{"compound": "Sr2Ag4Nb3O10", "space_group": "Cmmm", "method": "r2SCAN+rVV10", "minimum plasma energy over polarizations [eV]": 0.14, "principal plasma energy ratio ħω_p,mid/ħω_p,max": 0.85, "solar absorptance αs (flat surface) [%]": 68, "daylight transmittance at a film thickness of 10 nm [%]": 85, "Q_LSP (−ε′/ε″) at 633 nm": 0.00, "optical reflectivity at a wavelength of 633 nm [%]": 15}
{"compound": "rock-salt hafnium mononitride", "method": "r²SCAN", "minimum plasma energy over polarizations [eV]": 9.33, "principal plasma energy ratio ħω_p,mid/ħω_p,max": 1, "solar absorptance αs (flat surface) [%]": 8, "daylight transmittance at a film thickness of 10 nm [%]": 59, "Q_LSP (−ε′/ε″) at 633 nm": 10.86, "optical reflectivity at a wavelength of 633 nm [%]": 96}